Computed values

With PBEsol, we obtain for tetragonal V₂ZnO₄ a cell volume V of 287.1 Å³ and a number of formula units Z of 4.
Calculations on cubic MnDy₄Mg (F4̄3m) with PBE yield a cell volume V of 2581 Å³, a number of atoms in the cell of 96 and a volume per atom of 26.89 Å³.
With r2SCAN+rVV10, we obtain for monoclinic Ga₄FeN₅ (C2) a cell volume V (Z = 4) of 452.0 Å³.
Calculations on tetragonal InSbSe₂ (P4/mmm) with PBEsol yield a cell volume V (4 atoms) of 101.2 Å³.
Calculations on orthorhombic Ga₂MgGeN₄ (Pmm2) with LDA yield a cell volume V (Z = 1) of 90.50 Å³.
Calculations on hexagonal CuTi₆TeSe (P6̄) with PBEsol yield a cell volume V (Z = 1) of 145.8 Å³ and a volume per atom of 16.20 Å³.
Calculations on tetragonal Zr₂N₂O (I4/mmm) with PBEsol (remark: doubtful: two programs disagree under PBEsol) yield a cell volume V (10 atoms) of 175.6 Å³.
Calculations on In2SnSe5 (P1) with HSE06 yield a cell volume V (Z = 1) of 274.5 Å³ and a volume per atom of 34.31 Å³.
Calculations on trigonal ordered InSe₀.₅S₀.₅ (P3̄m1) with revPBE+D3(BJ) yield a cell volume V of 218.5 Å³ and a number of atoms in the cell of 8.
Calculations on rhombohedral ordered In₀.₇₅Al₀.₂₅As (R3m) with r2SCAN+D3(BJ) yield a cell volume V (hexagonal axes) of 639.2 Å³ and a number of atoms in the cell of 24.
With MACE-MPA-0 (machine-learned potential), we obtain for monoclinic GaSc₄YN₆ (C2) a cell volume V of 282.7 Å³, a number of formula units Z of 2 and a volume per atom of 11.78 Å³.
Calculations on GaAs with PBEsol+D3(BJ) yield a cell volume V (Z = 4) of 179.1 Å³.
Calculations on trigonal ordered NbWSe₃.₅Te₀.₅ (P3m1) with PBE+D3(BJ) yield a cell volume V (12 atoms) of 252.1 Å³.
With LDA, we obtain for trigonal SiS₂ (P3₂21) a cell volume V (Z = 3) of 182.6 Å³.
With PBEsol, we obtain for trigonal LaLi₂NaP₂ (P3̄m1) a cell volume V (Z = 1) of 111.9 Å³ and a volume per atom of 18.65 Å³.
With optB88-vdW, we obtain for trigonal Ga₂CO (P3m1) a cell volume V (4 atoms) of 52.01 Å³.